Simulation summary

r2SCAN+SOC predicts that NaAgBr6 (R-3) has a D(E) averaged from about 0.2 eV below to about 0.2 eV above EF of 0.816 states/eV per atom. r2SCAN+SOC gives rhombohedral PdTe (No. 160) a D(E) averaged from about 0.2 eV below to about 0.2 eV above EF of 0.434 states/eV per atom. r2SCAN+SOC predicts that the (11-20) surface plane of rhombohedral LaAg2Zn (No. 166) (d_slab = 9.1 Å) has a D(E) averaged from about 0.2 eV below to about 0.2 eV above EF of 0.736 states/eV per atom. LDA gives hexagonal Mn5Ta (No. 189) a D(E) averaged from about 0.2 eV below to about 0.2 eV above EF of 1.432 states/eV per atom, a spin polarization near the Fermi level of -39.01 % and a highest spin magnetic moment among all atomic sites of 2.854 μ_B. MS-B86bl predicts that D022 Pd3In (-3% (001) biaxial strain) has a D(E) averaged from about 0.2 eV below to about 0.2 eV above EF of 0.570 states/eV per atom, a Fermi velocity averaged over the Fermi surface of 5.245 10⁵ m/s, an E_strained − E_unstrained of 11.68 meV atom⁻¹ and an average in-plane normal stress (+ tensile, − compressive) of -3.692 GPa. PBEsol predicts that the (100) surface of Au3Ag7 (C2/m) (7.9 Å film) has a D(E) averaged from about 0.2 eV below to about 0.2 eV above EF of 0.304 states/eV per atom. PBEsol gives FeCo2AlC (P4/mmm) (-2% biaxial strain in the (100) plane) a D(E) averaged from about 0.2 eV below to about 0.2 eV above EF of 0.688 states/eV per atom, a spin polarization near the Fermi level of -23.40 %, a highest spin magnetic moment among all atomic sites of 0.342 μ_B, an E_strained − E_unstrained of 15.77 meV atom⁻¹ and an average in-plane normal stress (+ tensile, − compressive) of -13.09 GPa. LDA gives tetragonal V2Si (No. 140) (cell parameters taken from Mo2Si) a D(E) averaged from about 0.2 eV below to about 0.2 eV above EF of 1.230 states/eV per atom. MS2 gives tetragonal BaMgInSn2 (No. 119) a D(E) averaged from about 0.2 eV below to about 0.2 eV above EF of 0.366 states/eV per atom. SCAN gives TiPtGe (P4/nmm) (+1.5% biaxial strain in the (001) plane) a D(E) averaged from about 0.2 eV below to about 0.2 eV above EF of 0.348 states/eV per atom. r2SCAN+rVV10 predicts that tetragonal AgCu2Al (No. 139) has a D(E) averaged from about 0.2 eV below to about 0.2 eV above EF of 0.292 states/eV per atom and a Fermi velocity averaged over the Fermi surface of 11.04 10⁵ m/s. HSE06 gives tetragonal LaSc2In3 (No. 123) a D(E) averaged from about 0.2 eV below to about 0.2 eV above EF of 0.454 states/eV per atom. r2SCAN+rVV10 gives tetragonal IrCu4Al5 (No. 123) a D(E) averaged from about 0.2 eV below to about 0.2 eV above EF of 0.273 states/eV per atom. N12 predicts that MgRh4Zn3 (R-3m) has a D(E) averaged from about 0.2 eV below to about 0.2 eV above EF of 0.698 states/eV per atom. r2SCAN predicts that In4N2PAs (P3m1) has a D(E) averaged from about 0.2 eV below to about 0.2 eV above EF of 0.093 states/eV per atom. HSE06 predicts that the (100) surface plane of monoclinic NbCrTe5 (No. 11) (d_slab = 8.8 Å) has a D(E) averaged from about 0.2 eV below to about 0.2 eV above EF of 0.353 states/eV per atom, a spin polarization near the Fermi level of 53.32 % and a highest spin magnetic moment among all atomic sites of 3.117 μ_B. LDA predicts that Ge3S2Se3Te (P3m1) (on the lattice of Hf3S2Se3Te) has a D(E) averaged from about 0.2 eV below to about 0.2 eV above EF of 0.400 states/eV per atom. PBEsol predicts that orthorhombic FeCo3Ni4 (No. 71) has a D(E) averaged from about 0.2 eV below to about 0.2 eV above EF of 1.100 states/eV per atom, a spin polarization near the Fermi level of -67.07 % and a highest spin magnetic moment among all atomic sites of 2.549 μ_B. HSE12 predicts that hexagonal MoN (No. 194) (uniaxial strain ε = +0.75% along [0001]) has a D(E) averaged from about 0.2 eV below to about 0.2 eV above EF of 0.249 states/eV per atom, an E_strained − E_unstrained of 1.212 meV atom⁻¹ and a σ (uniaxial, tension positive) of 5.074 GPa. LDA (VWN) gives Ta4AuC2As (P-6m2) a D(E) averaged from about 0.2 eV below to about 0.2 eV above EF of 0.366 states/eV per atom. r2SCAN+SOC predicts that AuCuZn2 (Pmmn) has a D(E) averaged from about 0.2 eV below to about 0.2 eV above EF of 0.264 states/eV per atom. LDA+SOC predicts that Rb2AgBr3Cl (Amm2) has a D(E) averaged from about 0.2 eV below to about 0.2 eV above EF of 0.478 states/eV per atom. HSE06 gives D019 Fe3Sn (P63/mmc) a D(E) averaged from about 0.2 eV below to about 0.2 eV above EF of 0.315 states/eV per atom, a spin polarization near the Fermi level of -23.82 % and a highest spin magnetic moment among all atomic sites of 3.077 μ_B. Experimentally, it has an ordered moment of 2.27 μB (D0_19, for Fe, 77 K). HISS gives tetragonal Ba2Ag (No. 139) a D(E) averaged from about 0.2 eV below to about 0.2 eV above EF of 0.940 states/eV per atom and a Fermi velocity averaged over the Fermi surface of 4.238 10⁵ m/s.